With r2SCAN+rVV10, we obtain for tetragonal CoPt(101) on top of cubic LaMg3(111) a work of interfacial separation of 3.15 J/m², a minimum interfacial distance of 2.56 Å and an interfacial contact potential of 1.41 eV.
With r²SCAN, we obtain for monoclinic PdAu (P2/m, no. 10) a lightness in the CIE L*a*b* color space of 80, a CIE 1976 a* coordinate of 1, a CIE 1976 b* coordinate of 5 and a C*_ab of 5.
Calculations on monoclinic C8H7CuF3N4O4S (Cc, no. 9) with r2SCAN+rVV10 yield a per-atom electron population of the occupied N(2p) states of 3.3, a band center ε_2p − E_VBM of occupied N states of -5.29 eV, a per-atom electron population of the occupied H(1s) states of 0.6, a band center ε_1s − E_VBM of occupied H states of -6.87 eV, a per-atom electron population of the occupied S(3p) states of 1.4 and a band center ε_3p − E_VBM of occupied S states of -6.86 eV.
With r²SCAN, we obtain for tetragonal BaSr2AlO4F (I4/mcm, no. 140) (T = 600 K) a cutoff frequency for 50% of the phonon heat transport of 64 1/cm and a cutoff frequency for 90% of the phonon heat transport of 330 1/cm.